Calculated properties

formula; symmetry; functional; wavenumber ν̃ of the most intense IR line [1/cm]; maximum IR mode intensity [km/mol]; ΣI_IR [km/mol]; maximum polar LO phonon wavenumber [1/cm]
La2MoO6; P21/c; DFT-r2SCAN; 331; 1661; 11039; 705
Er2Ru2O7; Fd-3m; PBEsol+U; 586; 5108; 11119; 699
SrTi2O5; Cmcm; DFT-r2SCAN; 211; 3030; 13319; 757
Co(BF4)2; C2/c; r2SCAN+U+rVV10 and HSE06; 954; 1310; 4207; 1337
Ca2(Se2O5)(SeO3); P-1; DFT-r2SCAN; 775; 731; 7062; 928
gillardite (Cu3Ni(OH)6Cl2); -; r2SCAN+U and HSE06; 3437; 7369; 14277; 3526
Y2AgCuO4; P-6m2; DFT-r2SCAN; 323; 2961; 4790; 730
Na2ZnSiO4; Pc; DFT-r2SCAN; 885; 750; 3798; 988
Ba3InSe4Br; I4/mcm; r2SCAN+rVV10 and r2SCAN; 87; 388; 1601; 257
Ca2InVO6; P2_1/c; DFT-r2SCAN; 165; 1207; 15013; 729
Sr2Cu(PO4)2; C2/m; r2SCAN and HSE06; 937; 2165; 7259; 1170
CNAS (Ca3Al3NbSi2O14); -; DFT-r2SCAN; 715; 2336; 18328; 1053
Al2SeS2; I4_1md; r2SCAN+rVV10 and r2SCAN; 370; 1083; 1954; 528
BaMn2Si2O7; C2/c; r2SCAN+U and HSE06; 914; 722; 7365; 1030
NiP2TeO8; P-1; r2SCAN+U and HSE06; 1074; 1010; 9941; 1275
BaV2SiO8; P-3; DFT-r2SCAN; 852; 4661; 12824; 1008
Sr2FeRuO6; C2/m; r2SCAN+U and HSE06; 236; 2480; 15992; 759
ZnCl2; P42/nmc; r2SCAN+rVV10 and r2SCAN; 266; 250; 368; 318
MgHgSe2; R3m; r2SCAN+rVV10 and r2SCAN; 276; 363; 984; 310
AgCuCdSiSe4; I-4; DFT-r2SCAN; 375; 767; 1570; 414
Sr3MgGe2O8; C2/c; DFT-r2SCAN; 730; 845; 7882; 858
Pr5C2Cl9; P-1; DFT-r2SCAN; 555; 883; 5487; 1133
RbPbIO6; P6322; DFT-r2SCAN; 496; 2347; 4759; 686
MnGa2TeSe3; P1; r2SCAN+rVV10 and PBEsol+U; 231; 238; 1296; 264
CaInAlF6; P312; DFT-r2SCAN; 560; 938; 2885; 635
Lu2ZnO4; C2/m; DFT-r2SCAN; 270; 645; 4447; 753
cavoite (CaV3O7); -; PBEsol+U; 546; 2196; 7418; 1059
aluminium monoxycarbide; P-4m2; DFT-r2SCAN; 812; 1681; 4384; 956
Zn3Ta2O8; C2/c; DFT-r2SCAN; 441; 1390; 11784; 816
bismuth sulphide; R-3c; r2SCAN+rVV10 and r2SCAN; 136; 2803; 5684; 275
CaNiP2O7; P-1; r2SCAN+U and HSE06; 1134; 986; 7474; 1247
barium hexathiodiphosphate(IV); P2_1/c; r2SCAN+rVV10 and r2SCAN; 588; 654; 2518; 623